* Zr₆NiSe₂ in P-62m: PBEsol+DMFT calculated band gap 0.00 eV
* Zr₂N in I4₁/amd: HISS calculated band gap 0.00 eV
* NbVO₅ in P4/nmm: GW (G0W0@r²SCAN) calculated band gap 3.40 eV
* PuPtGeH in P-6m2: r2SCAN calculated band gap 0.00 eV
* Zr₃Te in Pm-3n, lattice parameters set to Ti₃Te values: HSE06 calculated band gap 0.00 eV
* EuB3O6 in C2/c: HSE06 calculated band gap 2.84 eV
* Ba4Zn6TlInSn8 in I-42m: HSE03 calculated band gap 0.00 eV
* W₃Te₂Se₄ in Cm: HSE06 calculated band gap 1.27 eV